{"compound": "Sr₃NiPtO₆", "space_group": "No. 167", "method": "r2SCAN+U and HSE06", "ω_LO,max [cm⁻¹]": 648}
{"compound": "Sr6TeSe3S2", "space_group": "C2/m", "method": "r2SCAN and r2SCAN+rVV10", "ω_LO,max [cm⁻¹]": 245}
{"compound": "Rb₂P₂S₆", "space_group": "No. 71", "method": "r2SCAN and r2SCAN+rVV10", "ω_LO,max [cm⁻¹]": 693}
{"compound": "Ni2ScAsO6", "space_group": "R3", "method": "r2SCAN+U and HSE06", "ω_LO,max [cm⁻¹]": 738}
{"compound": "Zn2Fe2OTe3", "space_group": "P-4m2", "method": "r2SCAN and PBEsol+U", "ω_LO,max [cm⁻¹]": 349}
{"compound": "BaNb₂Xe₅F₂₂", "space_group": "No. 69", "method": "r2SCAN meta-GGA", "ω_LO,max [cm⁻¹]": 670}
{"compound": "TlTmTe₂", "space_group": "No. 166", "method": "r2SCAN and r2SCAN+rVV10", "ω_LO,max [cm⁻¹]": 161}
{"compound": "RhTiF₆", "space_group": "No. 2", "method": "r2SCAN+U and HSE06", "ω_LO,max [cm⁻¹]": 737}